Simulation summary

r2SCAN meta-GGA run on YCu2In (Pmma) finished: reflectance at a wavelength of 450 nm = 53 %, reflectance at a wavelength of 550 nm = 52 %, reflectance at a wavelength of 633 nm = 57 %, reflectance at a wavelength of 650 nm = 58 %
r2SCAN meta-GGA run on NiPdSi2 (Pmc21), (110) surface, ending in Si over Si and NiPd finished: perpendicular relaxation of the outermost silicon atoms away from the slab's central plane = -0.24 Å
r2SCAN meta-GGA run on orthorhombic Sr₃In₈Sn₃ (Immm, #71) finished: hyperbolic spectral bandwidth Δ(ħω) = 0.00 eV, average interband ε₂ between 800 and 2500 nm = 57
r2SCAN+U run on triclinic SrZnMn(PO₄)₂ (P1̄, #2) finished: stiffness matrix element C11 = 160 GPa, stiffness matrix element C12 = 65.1 GPa, stiffness matrix element C13 = 61.4 GPa, stiffness matrix element C22 = 100 GPa, stiffness matrix element C23 = 62.3 GPa, stiffness matrix element C33 = 145 GPa
r2SCAN meta-GGA run on cubic bismuth orthosilicate (Bi₄Si₃O₁₂) (I4̄3d, #220) finished: dimensionless Fröhlich coupling strength for electrons = 4.50, e⁻ polaron binding energy = 272 meV, Fröhlich coupling constant α for holes = 3.95, polaron binding energy Ep (holes) = 237 meV, m* (hole polaron) = 4.1 m₀, mean longitudinal optical phonon energy = 57 meV
HSE06 hybrid DFT run on Ag2InBS4 (I-4), +3% biaxial strain in the (001) plane, other dimensions held finished: computed min. direct gap = 2.209 eV
PET-OMAD-S (machine-learned potential) run on PtSe2 (P63/mmc) (remark: doubtful: it includes the strain energy of another functional's geometry) finished: energy relative to the P21/c phase = 290.1 meV/atom
r2SCAN + spin-orbit coupling run on RbZnBP2O8 (P-1), electrons finished: 300 K Seebeck coefficient when doped to 1e+18 carriers per cubic centimeter = -419 uV/K, 300 K Seebeck coefficient when doped to 1e+19 carriers per cubic centimeter = -228 uV/K, 300 K Seebeck coefficient when doped to 1e+20 carriers per cubic centimeter = -77 uV/K
r2SCAN meta-GGA run on KLiZnH4 (P63) finished: splitting of the top two valence bands = 0.00 eV
r2SCAN meta-GGA run on orthorhombic La₂Pt₃Al₅ (Cmc2₁, #36) finished: Bader partial charge averaged over La sites = 1.40 e, Bader partial charge averaged over Pt sites = -3.24 e, Bader partial charge averaged over Al sites = 1.38 e
LAK run on tetragonal MgHf₃N₄ (I4/mmm, #139) finished: DOS within ~0.2 eV of EF = 0.191 states/eV per atom
DFT (PBEsol) run on orthorhombic Ta₃Mn₃Ir₃Al₂Tl (Imm2, #44), -2.25% biaxial strain in the (001) plane, other dimensions held finished: min. optical phonon freq. at Γ (imag. as negative) = 95.07 cm^-1